Ru2Ag (R32) was studied in PBEsol, where its unit cell volume (hexagonal axes) equals 257.5 Å³ and its number of formula units Z equals 6.
Within r2SCAN, tetragonal SnAg2BeS4 (I-4) is found to have a unit cell volume (16 atoms) of 339.1 Å³ and a volume per atom of 21.19 Å³.
Within r2SCAN+U, hexagonal cobalt monoxide (CoO) (P6$_3$/mmc) is found to have a unit cell volume (Z = 2) of 38.96 Å³ and a volume per atom of 9.740 Å³.
Within r2SCAN+D3, Li2MoO3(TeO3) (P21/c) is found to have a unit cell volume (Z = 4) of 477.6 Å³ and a volume per atom of 11.94 Å³.
Lu2Si2O7 (Fd-3m) was studied in r2SCAN, where its unit cell volume equals 860.6 Å³ and its number of atoms in the cell equals 88.
Within r2SCAN, tetragonal Nb-Ni-Ga compound NbNi$_2$Ga (P4/mmm) is found to have a unit cell volume (4 atoms) of 51.80 Å³.
Within LAK, B-type samarium(III) oxide is found to have a unit cell volume (30 atoms) of 463.5 Å³ and a volume per atom of 15.45 Å³.
Within r2SCAN, tetragonal zirconium titanium tantalum nitride (ZrTi$_2$TaN) (P4/mmm) is found to have a unit cell volume of 78.15 Å³, a number of formula units Z of 1 and a volume per atom of 15.63 Å³.
Within MACE-MPA-0 (machine-learned potential), monoclinic W-Mo compound WMo$_5$ (P2/m) is found to have a unit cell volume of 94.36 Å³, a number of atoms in the cell of 6 and a volume per atom of 15.73 Å³.
cubic lead ruthenium oxide (PbRuO$_3$) (Pm$\bar{3}$m) was studied in PBEsol, where its unit cell volume (Z = 1) equals 60.62 Å³.
Within r2SCANh, triclinic PdIn$_{14}$Ge$_6$S$_{28}$ (P1) is found to have a unit cell volume of 1145 Å³, a number of atoms in the cell of 49 and a volume per atom of 23.36 Å³.
orthorhombic Sr$_4$Y$_2$Cu$_4$Fe$_2$O$_{15}$ (Fmmm) was studied in r2SCAN+U, where its unit cell volume (Z = 4) equals 1320 Å³.
Within r2SCAN+rVV10, triclinic C$_{12}$H$_{10}$Cl$_2$HgN$_2$ (P$\bar{1}$) is found to have a unit cell volume (Z = 2) of 598.9 Å³.
rhombohedral Ge$_2$BiSbS$_5$ (R3m) was studied in r2SCAN+rVV10, where its unit cell volume (hexagonal axes) equals 631.7 Å³, its number of atoms in the cell equals 27 and its volume per atom equals 23.40 Å³.
tetragonal lithium zinc cadmium phosphide (Li$_2$ZnCdP$_2$) (P$\bar{4}$m2) was studied in PET-OMAD-S+D3(BJ) (machine-learned potential), where its unit cell volume (6 atoms) equals 96.10 Å³ and its volume per atom equals 16.02 Å³.
orthorhombic nickel(II) chromate (NiCrO$_4$) (Cmmm) was studied in r2SCAN, where its unit cell volume (Z = 2) equals 108.0 Å³.